Q: What does DFT-r2SCAN give for the α-Ga2O3(0001)/ErAu2 interface?
A: The interface energy per unit area is -3.32 J m-2.